DFT results

At the r2SCAN level, Co2SnAs (space group P21/c) shows a Fermi-level density of states g(EF) in the presence of SOC of 0.10 per eV per atom.
According to r2SCAN, HfNbAl6 (space group P4/mmm, tetragonal) has a Fermi-level density of states g(EF) in the presence of SOC of 0.22 per eV per atom and an E_coh (SOC) of 4.69 eV atom⁻¹.
According to r2SCAN, Ag2Po (space group P2_1/c, monoclinic) has a Fermi-level density of states g(EF) in the presence of SOC of 0.04 per eV per atom.
According to r2SCAN+rVV10, CuTa2S6 (space group C2/m, monoclinic) has a Fermi-level density of states g(EF) in the presence of SOC of 0.37 per eV per atom and an E_coh (SOC) of 5.11 eV atom⁻¹.